Calculated properties

AuSnAs2 in No. 12
functional: DFT (r2SCAN)
states at Fermi level with spin-orbit coupling: 0.28 per eV per atom

Sm on Ga2AsSb(001)
functional: DFT (r2SCAN)
interface energy: -3.10 J/m²

Mo2Ni3Pt3 in No. 71
functional: DFT (r2SCAN)
states at Fermi level with spin-orbit coupling: 0.80 per eV per atom

Sc2CoRh in No. 123
functional: DFT (r2SCAN)
net magnetic moment: 0.08 μB/atom

Cr3GaC in Pm-3m
functional: r2SCAN+SOC
orbital moments (spins along a, Cr): -0.006 μB

(20-1) Cu6Zn3Sn3Se4S8 surface in No. 8, terminated by Cu2SeS (out of Cu6Se4S2), with Zn3Sn3S6 beneath, from the bulk band edges
functional: DFT (r2SCAN)
surface ionization energy: 5.29 eV

C14H2F10N2 in No. 14
functional: hybrid DFT (HSE06)
calculated least direct gap: 3.34 eV
calculated band gap with spin-orbit coupling: 3.29 eV

NaNd2CuS4 in No. 63
functional: DFT (r2SCAN)
distance to the next valence band: 0.03 eV

LiFeVSe3 in P21/m
functional: DFT (r2SCAN)
nearest neighbours (Fe–Se): 2.35 Å
nearest neighbours (V–Se): 2.55 Å
nearest neighbours (Li–Se): 2.68 Å

CeRu4Sn6 in No. 121
functional: DFT (r2SCAN)
shear modulus: 67.2 GPa
Young's modulus: 171 GPa
Poisson ratio: 0.27
density: 8.96 g/cm³
hydrostatic bulk modulus: 126 GPa
universal anisotropy index: 0.10

Hf4MoS in No. 12
functional: DFT (r2SCAN)
quadrupole coupling size (S): 4.78 MHz
highest NQR line (S): 2.48 MHz

Na2Mn2Si2O7 in No. 14
functional: r2SCAN+U
largest atomic moment: 4.10 μB
magnetisation: 0.00 T
lead of parallel spins over the best other order: -17 meV per magnetic atom

Ba2HfS4 in No. 139
functional: r2SCAN+rVV10
shear modulus: 34 GPa
Young's modulus: 86 GPa

MnTiTe2 in No. 194
functional: r2SCAN+rVV10
formation energy: -0.60 eV/atom

K2SiP2 in Ibam
functional: r2SCAN+SOC
r2SCAN gap with the coupling: 1.53 eV

Ba2NiPtO6 in No. 164, holes
functional: HSE06+SOC
highest power factor over relaxation time (300 K): 11 ×10¹⁰ W/(m K² s)
highest power factor over relaxation time (600 K): 10 ×10¹⁰ W/(m K² s)
highest power factor over relaxation time (900 K): 9.2 ×10¹⁰ W/(m K² s)

Nb4BBi2 in No. 87
functional: DFT (r2SCAN)
states at Fermi level with spin-orbit coupling: 0.33 per eV per atom

Pt5In in No. 65
functional: DFT (r2SCAN)
unscreened plasma energy of free electrons: 4.62 eV
least unscreened plasma energy over polarisations: 4.07 eV
lowest plasmon: 23.75 eV
plasmonic quality −ε1/ε2 at 633 nm: 0.40
sunlight absorbed by an opaque piece: 31 %
daylight through a 10 nm film: 17 %

Pd6CuZn2 in P42/mnm
functional: DFT (r2SCAN)
resistivity times mean free path along worst axis: 39.9 ×10⁻¹⁶ Ω m²

Sr2Ga5Al3 in P-4m2
functional: DFT (r2SCAN)
interband ε2 (0.5 eV): 29
interband ε2 (0.75 eV): 28
interband ε2 (1 eV): 19
interband ε2 (1.25 eV): 19
interband ε2 (1.5 eV): 22
interband ε2 (2 eV): 29

InBN2 in No. 187
functional: r2SCAN+rVV10
volume: 15.0 Å³/atom

KZn(BH4)3 in No. 146
functional: hybrid DFT (HSE06)
calculated least direct gap: 7.55 eV
calculated band gap with spin-orbit coupling: 7.45 eV

Y3InN in No. 221
functional: DFT (r2SCAN)
remark: doubtful: two programs disagree under PBEsol
mean distance to the nearest neighbour: 2.604 Å
mean distance from the In site to its 12 nearest neighbours: 3.401 Å

Cs2KFe(CN)6 in No. 14
functional: DFT (r2SCAN)
electrons per atom (filled shells, Cs 5p): 6.0
band centre from the valence band top (filled shells, Cs 5p): -6.88 eV
electrons per atom (filled shells, K 3p): 6.0
band centre from the valence band top (filled shells, K 3p): -11.38 eV
electrons per atom (filled shells, Fe 3d): 6.6
band centre from the valence band top (filled shells, Fe 3d): -2.16 eV